DFT results

At the PBE+U level, Cr2ZrO5 in Cmcm shows a volume of the conventional unit cell (Z = 4) of 399.0 Å³ and a volume per atom of 12.47 Å³. At the DFT (PBEsol) level, Sc2AuAl3 in Pmm2 shows a volume of the conventional unit cell of 108.3 Å³, a number of formula units Z of 1 and a volume per atom of 18.05 Å³. According to DFT (PBEsol), TiRh2Al in I4/mmm has a volume of the conventional unit cell of 110.8 Å³ and a number of formula units Z of 2. According to r2SCAN meta-GGA, Ga3O3(AsO4) in R3m has a volume of the conventional unit cell (hexagonal axes, 33 atoms) of 381.2 Å³. At the PET-OMat-S (machine-learned potential) level, c-Zr3N4 in I-43d shows a volume of the conventional unit cell (28 atoms) of 312.4 Å³ and a volume per atom of 11.16 Å³. According to MACE-MPA-0 (machine-learned potential), ZrMnCoGe in F-43m has a volume of the conventional unit cell of 229.3 Å³ and a number of formula units Z of 4. According to r2SCAN meta-GGA, MoRh4Zn3 in P4/mmm has a volume of the conventional unit cell (8 atoms) of 109.5 Å³. At the r2SCAN meta-GGA level, Cd2Nb2O7 in C2/m shows a volume of the conventional unit cell (22 atoms) of 340.7 Å³. According to r2SCAN meta-GGA, Ag8AuZn2 in C2/m has a volume of the conventional unit cell (22 atoms) of 367.8 Å³. At the r2SCAN+rVV10 level, C15H15N3OS in P-1 shows a volume of the conventional unit cell (Z = 2) of 657.3 Å³. According to r2SCAN meta-GGA, CuAg in P-3m1 has a volume of the conventional unit cell (Z = 2) of 58.40 Å³. According to r2SCAN meta-GGA, HfZr2Ta2O11 in Pnna has a volume of the conventional unit cell (Z = 4) of 787.2 Å³. According to r2SCAN meta-GGA, Ta5Ge3 in I4/mcm has a volume of the conventional unit cell (32 atoms) of 528.0 Å³. According to r2SCAN meta-GGA, Cu2MnFeS4 in P1 has a volume of the conventional unit cell of 296.2 Å³ and a number of formula units Z of 2. According to r2SCAN+U, TiV2O7 in Pa-3 has a volume of the conventional unit cell (Z = 4) of 630.4 Å³. According to PET-OMat-S (machine-learned potential), LaRh2In3 in P6/mmm has a volume of the conventional unit cell of 132.5 Å³ and a number of atoms in the cell of 6.